DFT results

MnIBr [P2221]; r2SCAN+rVV10; magnetic moment 0.00 μB per formula unit
Li2CaPo2 [P-3m1, No. 164]; PBE; magnetic moment 0.00 μB/formula unit
V3NbC2N2 [Pmm2, No. 25]; r²SCAN (remark: another spin order may be lower); total magnetic moment 1.22 μB per formula unit
vanadium ditelluride [C2/m, No. 12]; r2SCAN+rVV10 (remark: the magnetic order is undecided); magnetic moment 1.3 μB/formula unit